Task: estimate the DFT-r2SCAN result for Ti2TaRe (I4/mmm).
Answer: density 11.74 g cm⁻³, cohesion energy 6.46 eV per atom and density of states at the Fermi level 0.81 per eV per atom

Task: estimate the DFT-PBE result for K2CrS2 (Immm).
Answer: density 2.52 g cm⁻³ and cohesion energy 3.28 eV per atom

Task: estimate the r2SCAN+rVV10 result for RbNaTiTe3 (Cmcm).
Answer: density 3.99 g cm⁻³, energy above the convex hull of competing phases 53 meV per atom and cohesion energy 3.38 eV per atom

Q: What does r2SCAN+rVV10 give for KCaI3 (R-3)?
A: The density is 3.49 g cm⁻³, the energy above the convex hull of competing phases is 34 meV per atom and the cohesion energy is 3.26 eV per atom.
As measured, KCaI3 (Cmcm) has a density of 3.81 g/cm³.

Q: What does r2SCAN+rVV10 give for Cs2P4S11 (C2)?
A: The density is 2.75 g cm⁻³ and the cohesion energy is 3.50 eV per atom.

Q: What does DFT-r2SCAN give for BaCeN2 (P63/mmc)?
A: The density is 6.88 g cm⁻³ and the cohesion energy is 5.17 eV per atom.

Task: estimate the DFT-r2SCAN result for ScTaB4 (P6/mmm).
Answer: density 7.89 g cm⁻³, energy above the convex hull of competing phases 11 meV per atom, cohesion energy 7.06 eV per atom and density of states at the Fermi level 0.13 per eV per atom

Q: What does DFT-r2SCAN give for TiMoB4 (Immm)?
A: The density is 6.04 g cm⁻³, the energy above the convex hull of competing phases is 42 meV per atom, the cohesion energy is 6.57 eV per atom and the density of states at the Fermi level is 0.30 per eV per atom.

Task: estimate the r2SCAN+U+rVV10 result for RbFeCl3 (C2/c).
Answer: density 3.26 g cm⁻³ and energy above the convex hull of competing phases -18 meV per atom

Q: What does DFT-r2SCAN give for CeCo4B4 (P42/nmc)?
A: The density is 7.83 g cm⁻³, the energy above the convex hull of competing phases is 5 meV per atom, the cohesion energy is 5.69 eV per atom and the density of states at the Fermi level is 0.26 per eV per atom.

Task: estimate the DFT-r2SCAN result for Ba2ZnO2Cl2 (I4/mmm).
Answer: density 5.16 g cm⁻³, energy above the convex hull of competing phases 34 meV per atom and cohesion energy 4.52 eV per atom

Q: What does DFT-r2SCAN give for CaRhF6 (R-3)?
A: The density is 3.66 g cm⁻³, the energy above the convex hull of competing phases is -31 meV per atom and the cohesion energy is 4.27 eV per atom.

Q: What does r2SCAN+rVV10 give for AgBiSeI2 (Cmcm)?
A: The density is 7.02 g cm⁻³ and the cohesion energy is 2.63 eV per atom.

Task: estimate the DFT-r2SCAN result for HgPdF4 (I4/mcm).
Answer: density 7.69 g cm⁻³, energy above the convex hull of competing phases 18 meV per atom and cohesion energy 2.84 eV per atom

Task: estimate the DFT-r2SCAN result for CsYZnTe3 (Cmcm).
Answer: density 5.02 g cm⁻³, energy above the convex hull of competing phases -23 meV per atom and cohesion energy 3.50 eV per atom
In the lab, it shows a density of 5.229 g/cm³ (orthorhombic, 153 K, X-ray density).

Task: estimate the DFT-r2SCAN result for KYS2 (R-3m).
Answer: density 3.08 g cm⁻³, energy above the convex hull of competing phases -210 meV per atom and cohesion energy 4.91 eV per atom

Task: estimate the r2SCAN+rVV10 result for CsNiTaSe3 (Cmcm) (non-spin-polarized).
Answer: density 7.02 g cm⁻³, cohesion energy 4.62 eV per atom and density of states at the Fermi level 0.251 per eV per atom

Q: What does DFT-r2SCAN give for Li2Pd2PtO7 (C2/m)?
A: The density is 6.75 g cm⁻³, the energy above the convex hull of competing phases is 68 meV per atom and the cohesion energy is 4.02 eV per atom.

Q: What does r2SCAN+U give for Mn2FeNbO6 (R3)?
A: The density is 5.27 g cm⁻³.

Q: What does DFT-r2SCAN give for BaNiP2 (Cmcm)?
A: The density is 4.32 g cm⁻³, the energy above the convex hull of competing phases is 11 meV per atom and the cohesion energy is 4.29 eV per atom.

Q: What does DFT-PBE give for Ta3ReB4 (Immm)?
A: The density is 13.58 g cm⁻³, the energy above the convex hull of competing phases is 191 meV per atom, the cohesion energy is 7.67 eV per atom and the density of states at the Fermi level is 0.31 per eV per atom.

Task: estimate the DFT-r2SCAN result for AlF3 (R32).
Answer: density 3.14 g cm⁻³ and energy above the convex hull of competing phases 144 meV per atom
As measured, it has a density of 3.197 g/cm³ (hexagonal, calculated from unit cell).

Q: What does DFT-PBEsol give for AlB3N4 (Cm)?
A: The density is 3.419 g cm⁻³, the mean nearest-neighbour distance is 1.597 angstrom, the unit cell dimension a is 9.970 angstrom, the cell length b is 2.680 angstrom, the c lattice constant is 4.713 angstrom and the β (conventional cell) is 117.1 deg.

Task: estimate the DFT-PBE result for β-Ga2Se3.
Answer: density 4.76 g cm⁻³, energy above the convex hull of competing phases -14 meV per atom and cohesion energy 3.21 eV per atom
Experiment gives Ga2Se3 (phase not stated) a cohesive energy of 3.37 eV per atom (heats of formation).

Q: What does DFT-PBE give for SnNbS2 (P63/mmc)?
A: The density is 5.34 g cm⁻³, the energy above the convex hull of competing phases is -5 meV per atom, the cohesion energy is 4.97 eV per atom and the density of states at the Fermi level is 0.28 per eV per atom.
Measurements on it find a density of 5.51 g/cm³ (X-ray density, X-ray powder diffraction).

Task: estimate the DFT-PBE result for Ta2HSe4 (R3m).
Answer: density 7.38 g cm⁻³, energy above the convex hull of competing phases -81 meV per atom, cohesion energy 4.93 eV per atom and density of states at the Fermi level 0.39 per eV per atom

Task: estimate the DFT-r2SCAN result for Th3Cu4Sn2 (P-3m1).
Answer: density 9.86 g cm⁻³, cohesion energy 4.80 eV per atom and density of states at the Fermi level 0.72 per eV per atom

Q: What does DFT-r2SCAN give for MoOs2Ir (Cmcm)?
A: The density is 19.33 g cm⁻³, the energy above the convex hull of competing phases is -26 meV per atom, the cohesion energy is 7.46 eV per atom and the density of states at the Fermi level is 0.43 per eV per atom.

Q: What does DFT-r2SCAN give for Mg2ZnIn (Fm-3m)?
A: The density is 4.74 g cm⁻³, the energy above the convex hull of competing phases is 81 meV per atom, the cohesion energy is 1.88 eV per atom and the density of states at the Fermi level is 0.34 per eV per atom.

Q: What does DFT-r2SCAN give for Li3Nd2LuS6 (P-3m1)?
A: The density is 4.40 g cm⁻³.

Q: What does DFT-r2SCAN give for CsSi2BO6 (Cc)?
A: The density is 3.07 g cm⁻³, the energy above the convex hull of competing phases is 78 meV per atom and the cohesion energy is 6.10 eV per atom.

Task: estimate the DFT-PBE result for BaMgO2 (R-3m).
Answer: density 5.32 g cm⁻³, energy above the convex hull of competing phases 328 meV per atom and cohesion energy 4.68 eV per atom